DFT results

Formula & Space group & Method & Conventional cell volume (Z = 2) [Å³] \\
\hline
tetragonal intermetallic Ni2CuSn & I4/mmm, #139 & GGA-PBEsol & 102.3 \\